La2Pd5Si [I4mm] / r2SCAN / −ε1/ε2 at 633 nm 0.23 / αs (opaque sample) 44 % / T_lum (film thickness 10 nm) 33 % / hyperbolic window width 0.00 eV / mean imaginary dielectric constant ε₂ due to interband transitions at wavelengths of 800 to 2500 nm 47